First-principles data

Calculations on FeGa2Ir4Mg [P4/mmm, No. 123] with r²SCAN yield a magnetic moment per formula unit of 4.29 μB.
Calculations on Al5Ba4GaSr [P-6m2, No. 187] with r²SCAN yield a magnetic moment per formula unit of 0.00 μB.